Hf2ZrPt9 (P4/mmm) by r²SCAN → nearest-neighbour bond length d(Hf–Pt) 2.83 angstrom, first-neighbor distance r(Pt–Pt) 2.83 angstrom, nearest-neighbour bond length d(Zr–Pt) 2.84 angstrom
Ag2PbCl4 (C2/m) by r2SCAN+rVV10 → nearest-neighbour bond length d(Ag–Cl) 2.51 angstrom, nearest-neighbour bond length d(Pb–Cl) 2.89 angstrom
CsCe2AgS5 (I4/mcm) by r2SCAN+rVV10 → nearest-neighbour bond length d(Ag–S) 2.52 angstrom, nearest-neighbour bond length d(Ce–S) 2.69 angstrom, nearest-neighbour bond length d(Cs–S) 3.57 angstrom
Ti2RhGe2 (P4/mbm) by r²SCAN → nearest-neighbour bond length d(Rh–Ge) 2.43 angstrom, nearest-neighbour bond length d(Ti–Ge) 2.62 angstrom
KH4Cl5 (I4_1/a) by r²SCAN → nearest-neighbour bond length d(H–Cl) 1.34 angstrom, nearest-neighbour bond length d(K–Cl) 3.29 angstrom
Y2OBr3 (C2/m) by r2SCAN+rVV10 → nearest-neighbour bond length d(Y–O) 2.22 angstrom, nearest-neighbour bond length d(Y–Br) 2.89 angstrom
Sr3Cu4Ag2 (C2/m) by r²SCAN → first-neighbor distance r(Cu–Cu) 2.40 angstrom, nearest-neighbour bond length d(Cu–Ag) 2.60 angstrom, nearest-neighbour bond length d(Sr–Cu) 3.20 angstrom
V2Fe3Zn (P4/mmm) by r²SCAN → nearest-neighbour bond length d(V–Fe) 2.48 angstrom, nearest-neighbour bond length d(Fe–Zn) 2.56 angstrom
LaSc5 (Cm) by r²SCAN → first-neighbor distance r(Sc–Sc) 3.18 angstrom, nearest-neighbour bond length d(La–Sc) 3.27 angstrom
V5W2Cr (I4/mmm) by r²SCAN → nearest-neighbour bond length d(V–Cr) 2.61 angstrom, first-neighbor distance r(V–V) 2.61 angstrom, nearest-neighbour bond length d(V–W) 2.61 angstrom
Pr4Mn2As5 (P-3m1) by r²SCAN → nearest-neighbour bond length d(Mn–As) 2.51 angstrom, nearest-neighbour bond length d(Pr–As) 2.98 angstrom
La2ZrNi9 (R-3m) by r²SCAN → first-neighbor distance r(Ni–Ni) 2.40 angstrom, nearest-neighbour bond length d(Zr–Ni) 2.81 angstrom, nearest-neighbour bond length d(La–Ni) 2.85 angstrom
Ni2IrCu (Cmmm) by r²SCAN → nearest-neighbour bond length d(Ni–Cu) 2.55 angstrom, nearest-neighbour bond length d(Ni–Ir) 2.55 angstrom
KLiBaCl4 (P2_1/m) by r2SCAN+rVV10 → nearest-neighbour bond length d(Li–Cl) 2.29 angstrom, nearest-neighbour bond length d(Ba–Cl) 3.06 angstrom, nearest-neighbour bond length d(K–Cl) 3.13 angstrom
CsRbHCl (R3m) by r2SCAN+rVV10 → nearest-neighbour bond length d(Rb–H) 3.07 angstrom, nearest-neighbour bond length d(Cs–H) 3.18 angstrom, nearest-neighbour bond length d(Rb–Cl) 3.25 angstrom